Simulation summary

When the Ho-Pt compound HoPt$_3$ in Pm$\bar{3}$m, no. 221 is calculated with MACE-MPA-0 (a learned potential that was trained on PBE), at its own relaxed structure and not DFT's, the enthalpy of formation is -1.1 eV per atom.
We ran r2SCAN+rVV10 on C16H12O10 in P-1 and found that its enthalpy of formation is -0.6 eV per atom.
We ran DFT (r2SCAN) on strontium plutonium oxide (Sr$_5$Pu$_3$O$_{12}$) in P$\bar{6}$2m, no. 189 and found that its enthalpy of formation is -3.2 eV per atom.
When lutetium scandium nitride (LuScN$_2$) in R$\bar{3}$m, no. 166 is calculated with DFT (r2SCAN), the enthalpy of formation is -2.1 eV per atom.
When GePb$_6$C$_6$Sn in R3m, no. 160 is calculated with SevenNet-0 (machine-learned potential), the enthalpy of formation is 1.3 eV per atom.
We ran DFT (r2SCAN) on magnesium iridium vanadium oxide (Mg$_6$IrV$_{11}$O$_{36}$) in Cm, no. 8 (spin-restricted) and found that its enthalpy of formation is -2.5 eV per atom.
When calcium ruthenium silicide (Ca$_4$RuSi) in P4/nmm, no. 129 is calculated with DFT (PBEsol), the enthalpy of formation is -0.3 eV per atom.
We ran hybrid DFT (HSE06) on lanthanum gold selenide (LaAuSe$_2$) in Pc, no. 7 and found that its enthalpy of formation is -1.4 eV per atom.